Simulation summary

Compound, Space group, Theory, Result
tetragonal YbSb2O4Cl, "P4/mmm, no. 123", DFT (r2SCAN), volume of the unit cell 121.8 Å³; number of formula units Z 1; volume per atom 15.23 Å³
MgZnGeO4, Imma, DFT-PBEsol, volume of the unit cell (28 atoms) 296.4 Å³
hexagonal molybdenum(IV) telluride, "P-6m2, no. 187", r²SCAN+rVV10, volume of the unit cell 312.8 Å³; number of atoms in the cell 12
BaCaTi2O6, R3, DFT (r2SCAN), volume of the unit cell (hexagonal axes) 393.8 Å³; number of atoms in the cell 30
SrGa2, P6/mmm, DFT-PBE, volume of the unit cell (Z = 1) 78.63 Å³; volume per atom 26.21 Å³
orthorhombic ScFeO3, "Pnma, no. 62", r²SCAN+rVV10, volume of the unit cell (Z = 4) 219.6 Å³
Ag2HgSnS4, I-42m, DFT-PBEsol, volume of the unit cell (16 atoms) 382.7 Å³; volume per atom 23.92 Å³
tetragonal Al4Mo, "I4/m, no. 87", DFT-PBEsol, volume of the unit cell (10 atoms) 150.6 Å³
tetragonal PtCs2I4, "P4/mmm, no. 123", r²SCAN+rVV10, volume of the unit cell 342.8 Å³; number of formula units Z 1
monoclinic InAl2Sc3N6, "Cm, no. 8", PET-OMat-S (machine-learned potential), volume of the unit cell (Z = 2) 260.1 Å³
cubic AgMo, "Pm-3m, no. 221", DFT (r2SCAN), volume of the unit cell 32.76 Å³; number of atoms in the cell 2
PbI2, Cmce, DFT-PBE, volume of the unit cell 606.8 Å³; number of atoms in the cell 12
monoclinic ZrTiSi4, "Pm, no. 6", DFT-PBEsol, volume of the unit cell 90.77 Å³; number of formula units Z 1
rhombohedral SnNi8Mg3, "R3m, no. 160", DFT (r2SCAN), volume of the unit cell (hexagonal axes) 467.3 Å³; number of formula units Z 3
Ge11C3, Cm, GFN1-xTB (tight binding), volume of the unit cell (28 atoms) 528.7 Å³; volume per atom 18.88 Å³
hexagonal CdHf4C2As, "P-6m2, no. 187", SevenNet-0 (machine-learned potential), volume of the unit cell (Z = 1) 135.7 Å³; volume per atom 16.96 Å³
MgAu2SiSe4, I-42m, DFT-PBEsol, volume of the unit cell (Z = 2) 392.3 Å³
MoRuP, Pnma, DFT (r2SCAN), volume of the unit cell 161.9 Å³; number of atoms in the cell 12
cubic V3Zr, "Fm-3m, no. 225", SevenNet-0 (machine-learned potential), volume of the unit cell (16 atoms) 252.4 Å³
hexagonal tantalum disilicide, -, DFT (r2SCAN), volume of the unit cell 129.7 Å³; number of formula units Z 3
tetragonal Sc3P2Se, "I4/mmm, no. 139", DFT (r2SCAN), volume of the unit cell (Z = 2) 231.0 Å³
monoclinic Cu4Rh, "C2/m, no. 12", DFT (r2SCAN), volume of the unit cell 120.7 Å³; number of formula units Z 2
orthorhombic CuRuLaCa, "Amm2, no. 38", hybrid DFT (HSE06), volume of the unit cell 188.0 Å³; number of formula units Z 2
Lu2Sn2O7, C2/m, DFT-PBEsol, volume of the unit cell (Z = 2) 339.7 Å³; volume per atom 15.44 Å³
monoclinic AcBa2NaSe4, "P2/m, no. 10", r²SCAN+rVV10, volume of the unit cell 264.9 Å³; number of formula units Z 1; volume per atom 33.11 Å³
orthorhombic WVP2, "Pmc21, no. 26", N12, volume of the unit cell (Z = 2) 105.9 Å³
tetragonal copper indium oxide, "P4mm, no. 99", PBE+D3(BJ), volume of the unit cell (Z = 1) 48.58 Å³
hexagonal Mo2CGe, "P63/mmc, no. 194", AM05, volume of the unit cell (Z = 2) 103.8 Å³
monoclinic Cu2BiBa2S5, "C2/m, no. 12", DFT (r2SCAN), volume of the unit cell (20 atoms) 473.4 Å³; volume per atom 23.67 Å³
hexagonal close-packed elemental ruthenium, -, MACE-MPA-0 (machine-learned potential), volume of the unit cell (2 atoms) 27.73 Å³
WNb2C3, P-3m1, DFT-PBE, volume of the unit cell 65.93 Å³; number of formula units Z 1
hexagonal Ni3Hf2Si, "P63/mmc, no. 194", DFT (r2SCAN), volume of the unit cell 164.2 Å³; number of formula units Z 2; volume per atom 13.68 Å³